Computed values

HfMoCN in #156
functional: HSE06
calculated band-gap energy: 0.00 eV

Pd₃Se₂ in #155
functional: PBEsol+DMFT
maximum long-time d-shell magnetic moment in the paramagnetic phase: 0.024 μB
highest instantaneous on-site magnetic moment of the d electrons: 0.828 μB
quasiparticle mass renormalization: 1.084

Sr₃GaN₃ in #176, H interstitial defect
functional: DD-RSH-CAM
trap level Et − Ev (1+/0): 1.72 eV
trap depth Ec − Et (1+/0): 0.02 eV

Y₃Pt₂ in #127
functional: r²SCAN
bare conduction-electron plasma energy Ep: 2.34 eV
smallest principal value of unscreened ħω_p: 2.10 eV
first (lowest) plasmon energy: 11.53 eV
LSPR quality factor −ε′/ε″ (λ = 633 nm): 0.38
solar absorptance of an opaque sample: 41 %
visible light transmission (VLT) through a 10 nm film: 33 %

CuC₈H₁₆S₄I in #79
functional: r2SCAN+rVV10
hole effective mass mh* in the (001) plane: 33 m0

zinc-blende BeSe
functional: r²SCAN
NLO coefficient d_powder: 2.95 pm/V
largest second-harmonic generation d coefficient for all-parallel polarisations: 4.03 pm/V
index of refraction (n): 2.36
Miller coefficient: 0.031 pm/V

Mg2ZrNbN4 in P2/m
functional: r²SCAN
absorption cross section per unit volume of a small sphere in water from 400 to 700 nm: 3.2 μm²/μm³
absorption cross section per unit volume of a small sphere in water from 700 to 1350 nm: 19 μm²/μm³

VIr₅ in #65
functional: r²SCAN
(ρλ)_max (worst transport axis): 14.0 ×10⁻¹⁶ Ω m²

Cu(111)/ZnGeO₃(0001)
functional: r2SCAN+rVV10
remark: this method failed a lab check: work of separation
W_sep: 1.07 J m-2

In7AlAs8 in F-43m, C on As's site, site 16e at 0.88 0.88 0.88
functional: HSE06
trap level Et − Ev (0/1-): 0.04 eV
trap depth Ec − Et (0/1-): 0.66 eV

SiSe₂ in #122, absolute temperature 600 K
functional: r2SCAN+rVV10
phonon frequency below which 50% of the heat is carried for a grain size of 100 nm: 57 cm⁻¹
phonon frequency below which 90% of the heat is carried for a grain size of 100 nm: 163 cm⁻¹

SbPS in P1
functional: r2SCAN+rVV10 and r2SCAN
remark: signs depend on the cell's orientation
piezoelectric tensor component e31: -0.10 C m⁻²
piezoelectric tensor component e32: 0.08 C m⁻²
piezoelectric tensor component e33: 0.49 C m⁻²
piezoelectric tensor component e34: -0.05 C m⁻²
piezoelectric tensor component e35: -0.08 C m⁻²
piezoelectric tensor component e36: 0.03 C m⁻²

Ti3Zn2Ga in Cmmm
functional: r²SCAN
unsigned quadrupole coupling constant (QCC) of Ga: 28.0 MHz
max. NQR freq. (Ga): 14.0 MHz

CaTi₂Al₂₀ in #227
functional: r²SCAN
modulus of rigidity: 58.4 GPa
E: 144 GPa
Poisson's ratio (μ): 0.23
ρ_calc: 2.88 g cm⁻³
inverse volume compressibility: 90.3 GPa
universal elastic anisotropy index: 0.34

ordered Mg₀.₂₅Cd₀.₇₅Te in #215
functional: r2SCAN+rVV10 and r2SCAN
Frohlich constant for electrons: 0.392
electron polaron binding energy: 8.6 meV
electron polaron effective mass: 0.13 m0
hole Fröhlich parameter αh: 0.904
binding energy of the hole polaron: 20 meV
h⁺ polaron eff. mass: 0.84 m0

Sr₂YAg₅S₆ in #12, self-trapped hole (STH)
functional: r²SCAN
remark: no self-trapped carrier was found
energy gain upon self-trapping: 0.00 eV

TaMn2Co3 in Cmmm, (010) surface, 6.2 Å film
functional: r²SCAN
density of states within about 0.2 eV of the Fermi energy: 0.587 states/eV per atom
spin polarization ratio near the Fermi energy: -11.01 %
largest local spin magnetic moment μ_spin: 3.805 μB

SbAsS3 in Pnma
functional: r2SCAN+rVV10
E(VB) − E(VB−1): 0.00 eV

ordered Zr₀.₅Ti₀.₅Zn₂ in #216, under biaxial strain of +1.5% in the (001) plane
functional: r²SCAN
lowest ω_opt(Γ) (< 0 if imaginary): 105.0 cm⁻¹

FeI3Cl4 in Imm2
functional: r2SCAN+U+rVV10
absolute value of the spin moment μS at the Fe site (SOC included): 3.85 μB
absolute value of the spin moment μS at the Cl site (SOC included): 0.13 μB

LaPdZn₂In in #44
functional: r²SCAN
ε″ (interband, 3 eV): 10
ε″ (interband, 5 eV): 6.2

Zr₂ON₂ in #1
functional: r²SCAN
modulus of rigidity: 98.9 GPa
E: 257 GPa
Poisson's ratio (μ): 0.30
ρ_calc: 5.76 g cm⁻³
inverse volume compressibility: 212 GPa
universal elastic anisotropy index: 0.03

Ba4SbCl5 in Immm
functional: MACE-MPA-0 (machine-learned potential)
lowest ω_opt(Γ) (< 0 if imaginary): 40.32 cm⁻¹

VOF3 in P21/c, self-trapped hole
functional: r2SCAN+rVV10
energy gain upon self-trapping: 1.00 eV
height of the level above the top of the valence band: 2.63 eV
lattice deformation energy: 1.63 eV